First-principles data

## Na6O(SO4)2 [Fm-3m]
r2SCAN+rVV10 results
conventional cell volume (68 atoms): 877.9 Å³

## CrB-type VB
DFT-HSE06 results
volume of the conventional unit cell: 70.44 Å³
number of atoms in the cell: 8

## LiF3 [I-4m2]
DFT-PBE results
unit cell volume (8 atoms): 97.84 Å³

## Fe3Co5 [I4mm]
DFT-r2SCAN results
cell volume V: 180.6 Å³
number of atoms in the cell: 16

## ScIn2S4 [Imma]
PET-MAD-S 1.6 (machine-learned potential) results
volume of the conventional unit cell (28 atoms): 659.4 Å³

## Ba2Sr5Ta4V2O21 [R32]
DFT-r2SCAN results
conventional cell volume (hexagonal axes, 102 atoms): 1334 Å³
volume per atom: 13.08 Å³

## TiNiAl5 [Cm]
DFT-HSE06 results
unit cell volume (Z = 2): 213.9 Å³

## BaAgBiS3 [P21/m]
DFT-HSE06 results
unit-cell volume (12 atoms): 316.5 Å³

## Ge3SnC6 [R3m]
r2SCAN+rVV10 results
cell volume (hexagonal axes): 348.9 Å³
number of formula units Z: 3
volume per atom: 11.63 Å³

## ScGe2TaO6 [Pmm2]
SevenNet-0 (machine-learned potential) results
volume of the unit cell (Z = 1): 136.9 Å³

## Cd3HgTe4 [P-43m]
DFT-PBEsol results
cell volume V: 273.9 Å³
number of formula units Z: 1

## Pt8Li [I4/mmm]
HISS results
unit cell volume: 261.6 Å³
number of atoms in the cell: 18

## K3Ba2OsO6 [C2/m]
DFT-r2SCAN results
unit cell volume: 425.8 Å³
number of formula units Z: 2

## OsSe6 [P1]
r2SCAN+rVV10 results
volume of the conventional unit cell (70 atoms): 1600 Å³

## CdPbSeTe [P3m1]
PET-OMat-S (machine-learned potential) results
conventional cell volume: 151.0 Å³
number of atoms in the cell: 4
volume per atom: 37.74 Å³

## HfTiNb8 [Cmmm]
DFT-r2SCAN results
unit cell volume (20 atoms): 365.6 Å³

## AlGaZnO4 [Cm]
DFT-PBEsol results
volume of the unit cell: 144.8 Å³
number of formula units Z: 2
volume per atom: 10.34 Å³

## ZrTiO4 [Pmn21]
rigid-ion Morse (force field) results
volume of the conventional unit cell: 231.5 Å³
number of atoms in the cell: 12
volume per atom: 19.30 Å³

## Nb2TiC3 [P-3m1]
DFT-PBEsol results
unit cell volume: 63.96 Å³
number of atoms in the cell: 6

## Heusler TiRu2Ga [Fm-3m]
DFT (LDA) results
volume of the conventional unit cell (16 atoms): 215.9 Å³

## CoZrO3 [R-3]
DFT-r2SCAN results
unit cell volume (hexagonal axes): 347.0 Å³
number of formula units Z: 6

## Ir2InBi2 [P63/mmc]
DFT-r2SCAN results
unit cell volume (Z = 2): 228.1 Å³
volume per atom: 22.81 Å³

## Ti6PtIn [Pm-3]
DFT-r2SCAN results
cell volume (8 atoms): 134.9 Å³

## CdHgZnSe3 [P3m1]
PET-OMat-S (machine-learned potential) results
unit cell volume (Z = 1): 168.3 Å³

## Sn7Si [P-43m]
r2SCAN+rVV10 results
cell volume: 262.5 Å³
number of atoms in the cell: 8

## NbW [Fd-3m]
DFT-PBEsol results
volume of the unit cell: 262.3 Å³
number of formula units Z: 8

## HfV3N4 [Pm-3m]
DFT-PBEsol results
unit cell volume: 74.68 Å³
number of formula units Z: 1

## La2Rh5ZnB2 [P4/mbm]
DFT-r2SCAN results
cell volume (Z = 2): 304.0 Å³

## VSb [Pmma]
r2SCAN+rVV10 results
volume of the unit cell (Z = 4): 161.0 Å³
volume per atom: 20.12 Å³

## GaAlSb2 [R3m]
r2SCAN+rVV10 results
volume of the unit cell (hexagonal axes): 346.3 Å³
number of formula units Z: 3
volume per atom: 28.86 Å³

## Mg2Zn3O5 [R3m]
MACE-MPA-0 (machine-learned potential) results
volume of the conventional unit cell (hexagonal axes, 30 atoms): 370.0 Å³
volume per atom: 12.33 Å³

## Zr2Pt2SnSi [R3m]
DFT-PBEsol results
conventional cell volume (hexagonal axes): 358.1 Å³
number of formula units Z: 3